DFT results

| formula | space group | theory | result |
|---|---|---|---|
| Cu2Se3Si | Cc, #9 | r2SCAN | αe 0.112; Eb (electron polaron) 3.8 meV; polaron-renormalized electron effective mass 0.13 m_e; αh 0.239; binding energy of the hole polaron 8.0 meV; mean energy of the longitudinal polar phonons 34 meV |
| strontium scandium gallium sulfide (Sr2ScGaS5) | Cmc2_1, #36 | r2SCAN | αe 1.98; Eb (electron polaron) 68 meV; polaron-renormalized electron effective mass 0.97 m_e; αh 2.56; binding energy of the hole polaron 90 meV |
| CdCl3H3O | Pnma, #62 | r²SCAN+rVV10 and r²SCAN | αe 3.19; Eb (electron polaron) 105 meV; polaron-renormalized electron effective mass 0.87 m_e; αh 8.49; mean energy of the longitudinal polar phonons 32 meV |
| GeN4SnZn2 | I-4, #82 | r2SCAN | αe 0.324; Eb (electron polaron) 25 meV; polaron-renormalized electron effective mass 0.14 m_e; αh 0.912; binding energy of the hole polaron 72 meV; m* (hole polaron) 1.7 m_e |
| Y2Mo3O12 | P-421m | r2SCAN | αe 4.11; Eb (electron polaron) 248 meV; polaron-renormalized electron effective mass 4.7 m_e; mean energy of the longitudinal polar phonons 57 meV |
| SrSc2F8 | C2/m | r2SCAN | αe 10.9; αh 10.7; mean energy of the longitudinal polar phonons 58 meV |
| Rb2SiF6 | Fm-3m | r2SCAN | αe 5.11; Eb (electron polaron) 179 meV; polaron-renormalized electron effective mass 2.2 m_e; αh 25.1; mean energy of the longitudinal polar phonons 32 meV |
| AlGeO3 | P-31m, #162 | r2SCAN | αe 1.48; Eb (electron polaron) 130 meV; polaron-renormalized electron effective mass 0.58 m_e; αh 2.10; binding energy of the hole polaron 190 meV; m* (hole polaron) 1.3 m_e |
| Bi2SSe2 | R3m, #160 | r²SCAN+rVV10 and r²SCAN | αe 0.616; Eb (electron polaron) 13 meV; polaron-renormalized electron effective mass 0.22 m_e; αh 0.977; binding energy of the hole polaron 21 meV; m* (hole polaron) 0.66 m_e |
| AgO8S2Y | P2_1/m, #11 | r2SCAN | αe 3.49; Eb (electron polaron) 159 meV; polaron-renormalized electron effective mass 1.3 m_e; αh 8.51; mean energy of the longitudinal polar phonons 44 meV |
| aluminum telluride (Al2Te5) | Cmc2_1, #36 | r²SCAN+rVV10 and r²SCAN | αe 1.05; Eb (electron polaron) 17 meV; mean energy of the longitudinal polar phonons 15 meV |
| BaZrGeO5 | C2/c | r2SCAN | αe 2.71; Eb (electron polaron) 166 meV; polaron-renormalized electron effective mass 1.0 m_e; mean energy of the longitudinal polar phonons 59 meV |
| RbSr(BH4)3 | Pna21 | r2SCAN | αe 6.36; mean energy of the longitudinal polar phonons 27 meV |
| HNSr2 | R-3m, #166 | r2SCAN | αe 1.68; Eb (electron polaron) 125 meV; polaron-renormalized electron effective mass 0.97 m_e; mean energy of the longitudinal polar phonons 73 meV |
| molybdenum oxide (MoO3) | P6_3, #173 | r2SCAN | αe 1.63; Eb (electron polaron) 140 meV; polaron-renormalized electron effective mass 1.6 m_e; αh 3.33; mean energy of the longitudinal polar phonons 84 meV |
| In2GaAlS6 | C2/c | r2SCAN | αe 1.13; Eb (electron polaron) 39 meV; polaron-renormalized electron effective mass 0.50 m_e; αh 3.03; binding energy of the hole polaron 108 meV; m* (hole polaron) 5.4 m_e |
| Pb2(SO4)F2 | C2/c | r2SCAN | αe 4.54; Eb (electron polaron) 185 meV; polaron-renormalized electron effective mass 2.7 m_e; αh 6.44; mean energy of the longitudinal polar phonons 38 meV |
| lutetium yttrium oxide (Lu11Y5O24) | C2, #5 | r2SCAN | αe 1.76; Eb (electron polaron) 128 meV; polaron-renormalized electron effective mass 0.67 m_e; αh 5.01; binding energy of the hole polaron 382 meV; m* (hole polaron) 16 m_e |
| Ba2F2S3Sn | Pnma, #62 | r2SCAN | αe 3.03; Eb (electron polaron) 105 meV; mean energy of the longitudinal polar phonons 33 meV |
| thallium thulium selenide (TlTmSe2) | R-3m, #166 | r²SCAN+rVV10 and r²SCAN | αe 2.23; Eb (electron polaron) 45 meV; polaron-renormalized electron effective mass 1.4 m_e; αh 1.25; binding energy of the hole polaron 25 meV; m* (hole polaron) 0.34 m_e |
| Y2Si2O7 | Pnma | r2SCAN | αe 2.20; Eb (electron polaron) 156 meV; polaron-renormalized electron effective mass 0.74 m_e; αh 8.23; mean energy of the longitudinal polar phonons 69 meV |